CaF2-type cobalt disilicide (CoSi2) | PBEsol+DMFT | Sommerfeld coefficient γ: 2.607 mJ/(mol K²); vs measured: Sommerfeld coefficient 3.69 mJ/(mol K²) (low-temperature specific heat)
Co2TiGe in P4_2/mmc, tetragonal | PBEsol+DMFT | Sommerfeld coefficient γ: 22.868 mJ/(mol K²)
AlWV in Cmcm, orthorhombic | PBEsol+DMFT | Sommerfeld coefficient γ: 3.180 mJ/(mol K²)
Ni4Rh3PdAs2P2 in Fmm2, orthorhombic | PBEsol+DMFT | Sommerfeld coefficient γ: 9.74 mJ/(mol K²)
In2Ti6ON in Fm-3m, cubic | PBEsol+DMFT | Sommerfeld coefficient γ: 60.72 mJ/(mol K²)
CrZr3Si4C8 in P1, triclinic | PBEsol+DMFT | Sommerfeld coefficient γ: 19.70 mJ/(mol K²)
VW2CN2 in P-6m2 | PBEsol+DMFT | Sommerfeld coefficient γ: 7.314 mJ/(mol K²)
Co5Al2In in Cmmm | PBEsol+DMFT | Sommerfeld coefficient γ: 113.12 mJ/(mol K²)